- F6IrRu (R-3): r2SCAN meta-GGA E_above_hull 20 meV atom⁻¹, E_coh 4.03 eV/atom, ρ 6.94 g/cm³, ΔE_f with SOC -1.714 eV/atom